* Hf2SnS4Se2 (No. 164), +3.6% shear strain between [0001] and [1-100]: HSE06+D3 (remark: without LO-TO splitting) ω_max(Γ) 328 cm⁻¹
* SrCa2PdN (No. 123): r²SCAN unscreened intraband plasma energy 3.56 eV, lowest of the three principal unscreened plasma energies 3.50 eV, lowest plasmon energy ħω_pl 1.22 eV, width of the transparency window above the plasmon 0.00 eV, solar energy absorption of an opaque layer 59 %, T_lum (film thickness 10 nm) 40 %
* Mg3In2Ga (No. 65): r²SCAN V_zz(Ga) -3.66 ×10²¹ V/m², gallium electric field gradient (EFG) asymmetry parameter 0.14, magnitude of C_Q(Ga) 15.1 MHz, highest nuclear quadrupole resonance frequency of gallium 7.60 MHz
* Ca8Ga2Ge (No. 12): r²SCAN Ge 4p electron count per atom (filled states) 4.3, Ge 4p-band center vs. E_F (occupied states) -1.92 eV
* NbPt2Zn (P4/mmm): r²SCAN mean atomic volume 15 A^3/atom
* Hf4FeGa (No. 124), tin-on-gallium substitution (Sn_Ga), 1 in 4: HSE03 near-Fermi-level density of states (DOS, window half-width ≈ 0.4 eV) 0.716 states/eV per atom
* Ca3BiTe (No. 64), at 300 K: r²SCAN+rVV10 ω at 50% κ_ph accumulation 30 cm⁻¹, ω at 90% κ_ph accumulation 96 cm⁻¹
* SnS2 (No. 166): r²SCAN+rVV10 1D u_rms(Sn) at 0 K 0.039 Å, 1D u_rms(S) at 0 K 0.051 Å
* SrSnN2 (No. 122): r²SCAN (remark: has imaginary modes) most imaginary phonon frequency -38 cm⁻¹, frequency of the highest phonon mode 698 cm⁻¹, frequency of the highest longitudinal optical (LO) mode at the Γ point 698 cm⁻¹
* NaTbO2 (10-14) (No. 166): r²SCAN surface energy γ 0.8 J m-2
* Ca2Zn3La (No. 123): r²SCAN calculated band gap E_g 0.0 eV
* Sn2TeSe (R-3m): r²SCAN shear modulus G 30.9 GPa, E 76 GPa
* tetragonal Ta5Si3: r²SCAN F_vib(50 K) 43 meV atom⁻¹, F_vib(100 K) 40 meV atom⁻¹, F_vib(200 K) 26 meV atom⁻¹, F_vib(298 K) 1 meV atom⁻¹, F_vib(600 K) -113 meV atom⁻¹, F_vib(1000 K) -324 meV atom⁻¹
* Gd2CBr2 (No. 164): r²SCAN+rVV10 net magnetization 2.8 μB per atom
* RbUBr5 (No. 15): r²SCAN+U mean atomic volume 41 A^3/atom
* ilmenite-type CaSnO3, +0.75% shear strain between [0001] and [1-100]: r²SCAN ΔE vs. the undeformed cell 0.140 meV atom⁻¹, shear component of the stress tensor 0.456 GPa